According to r2SCAN+rVV10, 1T-hafnium disulfide (P-3m1, No. 164) has a formation energy of -1.8 eV atom⁻¹.
According to MACE-MPA-0 (machine-learned potential), KRhO2 (R3m) has a formation energy of -1.1 eV atom⁻¹.
At the r²SCAN level, CaCo2Sb2 (I4/mmm) shows a formation energy of -0.3 eV atom⁻¹.
At the r2SCAN+rVV10 level, Cs2CuNbTe4 (Fddd) shows a formation energy of -0.8 eV atom⁻¹.